First-principles data

r2SCAN+rVV10 with HSE06 band edges gives P42/m PdS(110) on P42/mnm TiO2(110) a valence band lineup (film measured from the substrate) of 2.10 eV and a conduction band lineup (film measured from the substrate) of -0.394 eV. r2SCAN+rVV10 with HSE06 band edges gives SrAl$_{4}$O$_{7}$(001) covered by InSb(110) a valence band lineup (film measured from the substrate) of 2.99 eV and a conduction band lineup (film measured from the substrate) of -2.51 eV.